First-principles data

Compound  Symmetry  Case  Method  Remark  Electron effective mass [electron masses]
Ba2V3O8(OH)  P21/m  -  r2SCAN+U  -  14.00
monoclinic InTaOBr4  C2  free-standing 2D crystal, 4L  HSE  -  0.48
orthorhombic CsWSbO6  Ima2  -  r²SCAN  -  2.10
rhombohedral NaBrF2  R-3m  -  PBEsol+D3  -  0.83
rhombohedral CsCdAs3O6  R3  -  r²SCAN  -  0.90
CdPdH2F8  C2/m  -  r2SCAN+rVV10  -  4.20
orthorhombic LaMnInTe3  Pnma  -  r2SCAN+rVV10  -  2.90
rhombohedral LaSc2Ga2N5  R-3m  -  GGA-PBEsol  -  0.43
rhombohedral Na4Ce3BiS8  R-3m  -  r²SCAN  -  6.00
monoclinic Na3PrTb2Te6  C2/m  -  r2SCAN+rVV10  -  0.45
rhombohedral InGa4P5  R3m  -  LDA  -  0.10
monoclinic C13H9BF2N2O  Cc  -  r2SCAN+rVV10  -  4.20
chalcopyrite MgGeAs2  -  biaxially strained by +2.4% in the (100) plane, cell otherwise fixed  GGA-PBEsol  -  0.05
trigonal Rb2NaCoH6  P-3m1  -  r²SCAN  doubtful  1.21
cubic TiFeIrAl  F-43m  -  r²SCAN  -  0.89
alpha-Ca2P2O7  -  -  r²SCAN  -  0.53
monoclinic C10H10ClNO  P2_1  -  r2SCAN+rVV10  -  5.50
SrPb3F8  I4/mmm  -  r²SCAN  -  1.70
monoclinic AgIn5Se8  C2  -  r2SCAN+rVV10  -  0.14
C30H38S12  P-1  -  r2SCAN+rVV10  -  2.70
orthorhombic YZrNO2  I2_12_12_1  under 8 GPa pressure  GGA-PBEsol  -  0.54
orthorhombic C4H10AuO2PSe2  Iba2  -  r2SCAN+rVV10  -  5.00
monoclinic Na2PuSn3Se6  C2/m  -  r2SCAN+rVV10  -  4.10
triclinic Fe4O5F3  P-1  -  r2SCAN+U  -  1.20
trigonal Ga2VBr2Cl6  P-3  -  r2SCAN+U+rVV10  -  12.00
RbAl(SO4)2  C2/m  -  r²SCAN  -  0.54
orthorhombic MnGeO2  Cmc2_1  +2% (010) biaxial strain  rev-vdW-DF2  -  0.39
AgCuSe  Cm  -  r2SCAN+rVV10  -  0.33
monoclinic RbK3Cd2Sn2  Pm  -  r²SCAN  -  0.55
Hf(P2S6)2  I41/a  -  r²SCAN  -  2.50
monoclinic Bi4SSeTe4  Cm  -  rVV10  -  0.12
orthorhombic KCa4(BO3)3  Ama2  -  r²SCAN  -  0.57